Computed values

According to r2SCAN, of the electrons alone, at long wavelengths, WO2(SeO3) in P21/m has a birefringence of 0.235 and a refractive index of 2.066. At the r2SCAN, of the electrons alone, at long wavelengths level, ordered Sr₂BeGe₀.₅Si₁.₅O₇ in Cm, No. 8 shows a birefringence of 0.027 and a refractive index of 1.695. According to r2SCAN, of the electrons alone, at long wavelengths, MgBeSiO₄ in Cmcm, No. 63 has a birefringence of 0.029 and a refractive index of 1.690.